Computed values

| Formula | Space group | Functional | Remark | Result |
|---|---|---|---|---|
| V$_{6}$Si$_{2}$B | P$\bar{6}$2m, no. 189 | r²SCAN | the magnetic order is undecided | magnetic moment 0.97 μB/formula unit |
| Hg$_{3}$Ca$_{5}$O$_{4}$Br$_{8}$ | Pm, no. 6 | r2SCAN+rVV10 | - | magnetic moment 0.00 μB/formula unit |
| HfZrSiN4 | Imma | r²SCAN | - | magnetic moment 0.00 μB per formula unit |
| Zr4Ir4FeCoNi2Al4 | I-42m | r²SCAN | another spin order may be lower | magnetic moment per formula unit 2.27 μB |
| HfMnIrRh | F-43m | GGA-PBEsol | - | total spin moment 4.78 μB per formula unit |
| Pt$_{3}$Pd$_{2}$La | P6/mmm, no. 191 | r²SCAN | - | magnetic moment per formula unit 0.00 μB |
| Ru$_{3}$Sc$_{3}$Pa | R3m, no. 160 | r²SCAN | - | magnetic moment 0.00 μB/formula unit |
| Li3Ni2O2F3 | I4/mmm | B3LYP | - | magnetic moment 0.00 μB/formula unit |